Simulation summary

Calculations on AlMoVTi (space group F-43m, No. 216) with DFT (r2SCAN) yield a compression modulus of 156 GPa.

Calculations on FeZnAl2 (space group P4/mmm) with DFT (r2SCAN) yield an average Bader charge of Fe of -2.08 e, an average Bader charge of Zn of -0.84 e and an average Bader charge of Al of 1.46 e.

With hybrid DFT (HSE06), we obtain for BiZn4CsAs2 (space group P4/mmm, No. 123) (uniaxial [001] strain of +2%, laterally clamped) (remark: without LO-TO splitting) a highest optical phonon frequency at Γ of 216 cm⁻¹.

Calculations on Ga2Cr4CN (space group P-3m1, No. 164) with DFT (r2SCAN) yield a density of states at the Fermi level of 0.48 per eV per atom.